{"formula": "Nb5Pd4P4", "sg": "I4/m", "xc": "r2SCAN", "highest phonon frequency [cm-1]": 404, "mean phonon frequency [cm-1]": 208, "Debye temperature of the mean phonon frequency [K]": 398, "widest phonon gap [cm-1]": 41, "zero point energy [meV/atom]": 38.6, "isochoric specific heat at 298 K [J/(g K)]": 0.290}
{"formula": "Mo1 P1 Ru1", "sg": "#189", "xc": "r2SCAN", "electrons per atom (filled shells, Mo 4d)": 5.3, "band centre from the Fermi level (filled shells, Mo 4d) [eV]": -2.69, "electrons per atom (filled shells, Ru 4d)": 7.2, "band centre from the Fermi level (filled shells, Ru 4d) [eV]": -3.18, "electrons per atom (filled shells, P 3p)": 3.4, "band centre from the Fermi level (filled shells, P 3p) [eV]": -5.50}
{"formula": "CdF2(111) [Fm-3m]/BN(0001) [P63/mmc] heterojunction", "xc": "r2SCAN+rVV10 with HSE06 band edges", "valence offset (film less substrate) [eV]": -2.56, "conduction offset (film less substrate) [eV]": -2.85}
{"formula": "Al2 Te6 Zn3", "sg": "#146", "xc": "r2SCAN+rVV10", "elastic constant (C11) [GPa]": 67.0, "elastic constant (C12) [GPa]": 26.3, "elastic constant (C13) [GPa]": 18.5, "elastic constant (C33) [GPa]": 91.0, "elastic constant (C44) [GPa]": 18.7, "elastic constant (C14) [GPa]": 0.1}
{"formula": "Ag2 Se4 Si1 Sr1", "sg": "#23", "xc": "r2SCAN with spin–orbit coupling", "remark": "The undoped crystal's own electrons and holes change the coefficient by 10 μV/K or more up to 10¹⁸ per cm³ at 900 K, and the second set's often at heavier doping and lower temperature too. Those values hang on the gap, and on giving electrons and holes the same relaxation time. r2SCAN usually makes a gap too narrow. HSE06 gives these bands a gap of 0.97 eV", "undoped conductivity over relaxation time (a, 300 K) [×10¹⁸ per Ω m s]": 3.7e-05, "undoped conductivity over relaxation time (a, 600 K) [×10¹⁸ per Ω m s]": 0.019, "undoped conductivity over relaxation time (a, 900 K) [×10¹⁸ per Ω m s]": 0.19, "undoped conductivity over relaxation time (b, 300 K) [×10¹⁸ per Ω m s]": 2.5e-05, "undoped conductivity over relaxation time (b, 600 K) [×10¹⁸ per Ω m s]": 0.012, "undoped conductivity over relaxation time (b, 900 K) [×10¹⁸ per Ω m s]": 0.13}
{"formula": "Al1 Pt6 Ti5", "sg": "#65", "xc": "r2SCAN", "sizes of spin moments (with spin-orbit coupling, Ti) [μB]": 0.63, "net spin moment (with spin-orbit coupling) [μB per formula unit]": 0.82}
{"formula": "As2 Mg1 O8 Sn1", "sg": "#12", "case": "T = 600 K", "xc": "r2SCAN", "cubic forces at classical thermal displacements percent of harmonic": 21, "four phonon percent of heat carrying phonons scattering": 9, "tunnelling percent of conductivity": 11}
{"formula": "Ca1 Cd1 Pb1", "sg": "#189", "xc": "r2SCAN with spin–orbit coupling", "remark": "The undoped crystal's own electrons and holes change the coefficient by 10 μV/K or more up to 10²⁰ per cm³ at 300 K, up to 10²¹ at 600 K and up to 10²¹ at 900 K, and the second set's often at heavier doping and lower temperature too. Those values, of which some even have their sign reversed, hang on the overlap, and on giving electrons and holes the same relaxation time. r2SCAN can close a real gap. HSE06 gives these bands no gap", "undoped Seebeck coefficient with scattering by density of states (300 K) [μV/K]": -27, "undoped Seebeck coefficient with scattering by density of states (600 K) [μV/K]": -27, "undoped Seebeck coefficient with scattering by density of states (900 K) [μV/K]": -25}
{"formula": "α-Pt2Si", "xc": "r2SCAN", "density of states within about 0.4 eV of the Fermi level [states/eV per atom]": 0.254}
{"formula": "Ga1 Ge2 Ir1", "sg": "#63", "case": "(110) surface, slab thickness = 3.6 Å", "xc": "vdW-DF3-opt2", "remark": "doubtful: it includes the strain energy of another functional's geometry", "surface energy [J/m2]": 1.1}
{"formula": "rock-salt AgF", "sg": "Fm-3m", "xc": "RPBE", "lattice constant a [Å]": 5.165, "observed": "a = 4.92 Å (rocksalt, 298 K)"}
{"formula": "AuI(001) [P42/ncm] with a Ni2Si(001) [Pnma] overlayer", "xc": "r2SCAN+rVV10 with HSE06 band edges", "remark": "this method failed a lab check: a barrier's change between two metals on one substrate", "electron barrier [eV]": 1.30, "hole barrier [eV]": 0.80}
{"formula": "O6 Ru2 Ti1", "sg": "#60", "xc": "r2SCAN", "net magnetic moment [μB/atom]": 0.0}
{"formula": "Sr2MgZn3In4", "sg": "P-4m2", "xc": "r2SCAN", "colour CIELAB (L*)": 80, "colour CIELAB (a*)": 2, "colour CIELAB (b*)": 0.00, "colour CIELAB (C*)": 3}
{"formula": "K3GeSe3", "sg": "C2/m", "xc": "r2SCAN+rVV10", "highest phonon frequency [cm-1]": 299, "mean phonon frequency [cm-1]": 125, "Debye temperature of the mean phonon frequency [K]": 239, "widest phonon gap [cm-1]": 38, "zero point energy [meV/atom]": 23.2, "isochoric specific heat at 298 K [J/(g K)]": 0.394}
{"formula": "a-Ge40Sb9Te51", "xc": "r2SCAN+rVV10", "remark": "a learned potential made the glass; its conductivities tend to be high", "Cahill-Pohl minimum thermal conductivity at 300 K [W/(m K)]": 0.30, "Cahill-Pohl minimum thermal conductivity at high temperature [W/(m K)]": 0.30, "longitudinal speed of sound [km/s]": 2.59, "transverse speed of sound [km/s]": 1.41}
{"formula": "Al3 Au4 Sc2", "sg": "#64", "xc": "r2SCAN", "mean Bader charge (Sc) [e]": 1.65, "mean Bader charge (Au) [e]": -2.14, "mean Bader charge (Al) [e]": 1.75}
{"formula": "scheelite-type CaZnF4", "case": "hydrogen interstitial", "xc": "HSE06", "transition level above valence band (+1/-1) [eV]": 5.62, "transition level below conduction band (+1/-1) [eV]": 2.13}
{"formula": "K1 O4 Rb2 U1", "sg": "#12", "xc": "HSE06", "sizes of the largest moments within atomic spheres (U) [μB]": 0.84}
{"formula": "Ag8 Cr1", "sg": "#139", "xc": "r2SCAN", "lowest optical phonon at the zone centre (negative if imaginary) [cm⁻¹]": 89.97}
{"formula": "PdCoO2(01-12) [R-3m]/Er(0001) [P63/mmc] stack", "xc": "r2SCAN+rVV10", "work of separation [J/m²]": 4.55, "shortest distance across [Å]": 2.04, "contact potential [eV]": 1.55}
{"formula": "Ir1 Se4 W1", "sg": "#8", "xc": "r2SCAN+rVV10 shifted to the HSE06 gap", "refractive index at long wavelengths": 3.53, "electronic permittivity": 12.4, "refractive index at 589 nm": 3.86, "birefringence at long wavelengths": 0.800, "birefringence at 589 nm": 1.007, "onset of direct absorption at 1 per μm [eV]": 1.31}
{"formula": "Cs1 F2 Fe9 Na1 O24 P6", "sg": "#2", "xc": "r2SCAN+U", "mean electron effective mass [m_e]": 9.50}
{"formula": "Al1 Cu1 Sr1", "sg": "#12", "xc": "r2SCAN", "elastic constant (C44) [GPa]": 25.6, "elastic constant (C55) [GPa]": 16.7, "elastic constant (C66) [GPa]": 34.1, "elastic constant (C15) [GPa]": 12.2, "elastic constant (C25) [GPa]": 7.5, "elastic constant (C35) [GPa]": -5.9}
{"formula": "Au3 Ca2 Y1", "sg": "#65", "xc": "r2SCAN", "elastic constant (C11) [GPa]": 105, "elastic constant (C12) [GPa]": 49.4, "elastic constant (C13) [GPa]": 51.0, "elastic constant (C22) [GPa]": 95.4, "elastic constant (C23) [GPa]": 45.9, "elastic constant (C33) [GPa]": 99.0}
{"formula": "Cs3PuO4(OH)2·H2O", "sg": "#14", "xc": "r2SCAN", "elastic constant (C44) [GPa]": 8.6, "elastic constant (C55) [GPa]": 7.8, "elastic constant (C66) [GPa]": 8.9, "elastic constant (C15) [GPa]": -1.0, "elastic constant (C25) [GPa]": 0.7, "elastic constant (C35) [GPa]": 1.8}
{"formula": "Ca5 Sr1 Te6", "sg": "#12", "xc": "r2SCAN+rVV10", "rms displacement along one axis at 298 K (Sr) [Å]": 0.105, "rms displacement along one axis at 298 K (Ca) [Å]": 0.111, "rms displacement along one axis at 298 K (Te) [Å]": 0.102}
{"formula": "K2 Mo1 O6 Pa1", "sg": "#139", "xc": "r2SCAN", "nearest neighbours (Mo–O) [Å]": 1.88, "nearest neighbours (Pa–O) [Å]": 2.13, "nearest neighbours (K–O) [Å]": 2.94}
{"formula": "K3Co2Cl2F5", "sg": "Imm2", "xc": "r2SCAN+U", "field gradient Vzz (Co) [×10²¹ V/m²]": 9.16, "field gradient's asymmetry (Co)": 0.25, "quadrupole coupling size (Co) [MHz]": 93.0, "highest NQR line (Co) [MHz]": 19.8, "field gradient Vzz (Cl) [×10²¹ V/m²]": 7.49, "field gradient's asymmetry (Cl)": 0.10}
{"formula": "Ga2SiTe", "sg": "I-42d", "xc": "Boltzmann equation in r2SCAN", "share of the lattice thermal conductivity that is tunnelling between modes at 300 K by the Boltzmann equation in r2SCAN [%]": 0.88, "ratio of the best direction's lattice thermal conductivity to the worst's at 300 K by the Boltzmann equation in r2SCAN": 1.12, "lattice thermal conductivity in its worst direction at 300 K by the Boltzmann equation in r2SCAN [W/(m K)]": 10.89, "mean width of the phonons, as a share of their frequency, at 300 K by the Boltzmann equation in r2SCAN [%]": 0.58, "mean lattice thermal conductivity in r2SCAN at 300 K [W/(m K)]": 11.8}
{"formula": "I-42d CdSnP2(110) on I-42d ZnSnAs2(110)", "xc": "HSE06", "remark": "not checked against measurements", "valence offset (film less substrate) [eV]": -0.42, "conduction offset (film less substrate) [eV]": 0.13}
{"formula": "Cu2InGaS4", "sg": "I-42m", "case": "Hg substituting for Cu, 1 in 8", "xc": "r2SCAN", "lattice constant a [Å]": 5.516, "lattice constant c [Å]": 10.81, "mean distance from the doped site to its 4 nearest neighbours [Å]": 2.552, "change in volume per atom [%]": 3.669}